Within DFT (r2SCAN), Hf$_{6}$RhSb$_{2}$ (space group P$\bar{6}$2m, #189) is found to have an unscreened free-carrier plasma energy ħω_p of 3.49 eV, a lowest principal unscreened plasma frequency of 1.82 eV, a lowest plasmon frequency of 18.07 eV, a plasmonic figure of merit −ε′/ε″ at 633 nm of 0.06, a solar absorptance of an opaque sample of 44 % and a visible transmittance T$_{vis}$ at a film thickness of 10 nm of 23 %.
a-Si$_{0.69}$Zr$_{0.18}$Al$_{0.13}$O$_{0.63}$N$_{0.87}$ was studied in r2SCAN+rVV10 (remark: a learned potential made the glass), where its density equals 3.40 g cm⁻³.
A Tm-for-Cd substitution in tetragonal copper cadmium germanium selenide (in the growth that favours it most) was studied in r2SCAN with HSE06 band edges, where its E$_{form}$ (E$_{F}$ at midgap) equals 1.20 eV.
Zn(O2)Cl2 (space group P-1) was studied in r2SCAN+rVV10, where its hole effective mass m$_{h}$* at 6° from [010] equals 11 m₀.
Within r2SCAN, from the Fermi surface, Y$_{2}$Au$_{6}$Cd (space group Fmmm, #69) is found to have a ⟨ω$_{p}$⟩ of 4.49 eV.
SrCdMnF6 (space group P42nm) was studied in r2SCAN+U, where its ab-plane effective electron mass equals 0.56 m₀ and its electron mass parallel to the c-axis equals 0.53 m₀.
Within r2SCAN+rVV10, C5H4ClGeNOS (space group P21/c) is found to have an n-type DOS effective mass of 5.6 m₀, an effective DOS N$_{c}$ (T = 300 K) of 3.4e+20 cm⁻³, a gap to the next-higher conduction band of 0.00 eV, an effective mass of holes of 4.7 m₀, a hole density-of-states effective mass of 6.4 m₀ and a VB effective density of states at 300 K of 4e+20 cm⁻³.
PdZn$_{2}$ (space group C2/c, #15) was studied in DFT (r2SCAN), where its intraband plasma frequency equals 6.53 eV, its square root of the mean-square Fermi velocity equals 9.18 ×10⁵ m/s, its ρλ equals 11.9 ×10⁻¹⁶ Ω m², its lowest free-carrier plasma energy equals 4.99 eV, its largest intraband plasma frequency equals 7.28 eV and its ρλ product along the best axis equals 10.2 ×10⁻¹⁶ Ω m².
Within r2SCAN+rVV10, Sr$_{4}$GeS$_{5}$ (space group I4, #79) is found to have a hole effective mass m$_{h}$* in the (001) plane of 8.8 m₀ and a m$_{h}$* (∥ c) of 0.77 m₀.
Within r2SCAN with HSE06 band edges, interstitial Cu in P2O5 (space group Fdd2) (in the growth that favours it most) is found to have an E$_{form}$ at the VBM (q = +3) of -3.57 eV, an E$_{form}$ at the VBM (q = +2) of -4.49 eV, an E$_{form}$ at the VBM (q = +1) of -2.36 eV, an E$_{form}$ at the VBM (q = 0) of 3.29 eV and an E$_{form}$ at the VBM (q = -1) of 7.75 eV.
A self-localized electron in chalcopyrite MgGeSb$_{2}$ was studied in r2SCAN+rVV10 (remark: no self-trapped carrier was found), where its stabilisation energy of the self-trapped state equals 0.00 eV.
Within r2SCAN+rVV10, C$_{11}$H$_{21}$O$_{2}$P (space group P$\bar{1}$, #2) is found to have an electron effective mass m* of 21.00 m₀.